Computed values

Formula	Symmetry	System	Functional	Result	lab value
cubic CaAuBi	-	-	HSE06 + SOC	undoped Seebeck coefficient α at room temperature (scattering rate ∝ DOS) -18 μV K⁻¹; undoped Seebeck coefficient α at 600 K (scattering rate ∝ DOS) -8 μV K⁻¹; undoped Seebeck coefficient α at 900 K (scattering rate ∝ DOS) -3 μV K⁻¹	-
triclinic Ta6S	P-1	-	r2SCAN+rVV10	crystal density 15.30 g/cm3; formation energy ΔE_cp relative to the most competing phases -12 meV per atom; cohesive energy 7.92 eV atom⁻¹; DOS at the Fermi level 0.50 per eV per atom	Ta6S (phase not stated): density 15.18 g/cm³ (pycnometry)
monoclinic YSnF7	P21/c	Sn-on-Y antisite defect, in the growth that favours it most	r2SCAN with HSE06 band edges	charge-state +1 formation energy (E_F at the VB maximum) -4.23 eV; charge-state -1 formation energy (E_F at the VB maximum) 5.91 eV	-
monoclinic Y2Co2Si	C2/c	-	r2SCAN + SOC	Co orbital moment for magnetization along the b axis 0.048 μ_B	-